DFT results

## As14Ga4K3Mn12NaSr3Te2 (space group P-3m1, No. 164)
DFT-r2SCAN results
net magnetic moment: 0.00 μB/formula unit

## CaRhFeGe2 (space group I-4m2)
TASK results
remark: other calculations of this phase find no net moment
net magnetic moment: 2.63 μB/formula unit

## B20 CrSi
DFT-PBEsol results
net magnetic moment: 0.00 μB/formula unit

## C2CaLiN (space group R3m, No. 160)
r2SCAN+rVV10 results
net magnetic moment: 0.00 μB/formula unit

## BrCe2ClSe2 (space group P-4m2, No. 115)
HSE12s results
remark: another spin order may be lower
net magnetic moment: 2.00 μB/formula unit

## Ba2CaF2O2 (space group I4/mmm, No. 139)
DFT-r2SCAN results
net magnetic moment: 0.00 μB/formula unit

## Lu7O32W8Zr (space group P1, No. 1)
r2SCAN+U results
net magnetic moment: 5.00 μB/formula unit

## FeGaNi2 (space group P4/mmm, No. 123)
DFT-r2SCAN results
net magnetic moment: 3.91 μB/formula unit